Calculated properties

Ni$_6$Zn$_2$C (space group P4/mmm, No. 123) by PBEsol+DMFT => Sommerfeld parameter γ 10.530 mJ/(mol K²)
La$_2$WO$_5$(O$_2$) (space group P3, No. 143) by PET-MAD, harmonic, on a structure that the potential relaxed and DFT didn't => ω$_{upper}$/ω$_{lower}$ of the lowest phonon gap (MLIP, 1 if none) 1.13, MLIP zero-point energy E$_{ZPE}$ 63.1 meV per atom, S$_{vib}$ (298 K, MLIP) 223 J/(mol K)
RhCu$_7$ (space group Fm$\bar{3}$m, No. 225) by PBEsol+DMFT => Sommerfeld parameter γ 10.272 mJ/(mol K²)
Sr$_3$MgIrO$_6$ (space group R$\bar{3}$c, No. 167) by r²SCAN => entropy of lattice vibrations at 50 K 15 J/(mol K), entropy of lattice vibrations at 100 K 64 J/(mol K), entropy of lattice vibrations at 200 K 166 J/(mol K), entropy of lattice vibrations at 298 K 250 J/(mol K), entropy of lattice vibrations at 600 K 421 J/(mol K), entropy of lattice vibrations at 1000 K 558 J/(mol K)
Sc$_4$ZnGa (space group C2/m, No. 12) by r²SCAN => energy above the hull (EAH) 58 meV per atom, cohesive energy of the solid 3.76 eV per atom, total density of states (TDOS) at E$_F$ 0.51 per eV per atom, band-structure Sommerfeld coefficient γ$_{band}$ 7.20 mJ/(mol K²), density ρ 4.19 g/cc
Ba$_2$Pd$_{12}$Sn$_7$ (space group P$\bar{3}$, No. 147) by r²SCAN => energy above the hull (EAH) 51 meV per atom, cohesive energy of the solid 4.20 eV per atom, total density of states (TDOS) at E$_F$ 0.51 per eV per atom, band-structure Sommerfeld coefficient γ$_{band}$ 25.0 mJ/(mol K²), density ρ 9.21 g/cc, ΔE$_f$ with SOC -0.569 eV per atom
AuTeY2 (space group Cmcm) by r²SCAN+rVV10 => energy above the hull (EAH) 25 meV per atom, cohesive energy of the solid 5.00 eV per atom, total density of states (TDOS) at E$_F$ 0.48 per eV per atom, band-structure Sommerfeld coefficient γ$_{band}$ 4.48 mJ/(mol K²), density ρ 7.90 g/cc, ΔE$_f$ with SOC -1.267 eV per atom
GeAs3 (space group R-3m) by r²SCAN+rVV10 => energy above the hull (EAH) 72 meV per atom, cohesive energy of the solid 3.28 eV per atom, total density of states (TDOS) at E$_F$ 0.23 per eV per atom, band-structure Sommerfeld coefficient γ$_{band}$ 2.16 mJ/(mol K²), density ρ 5.78 g/cc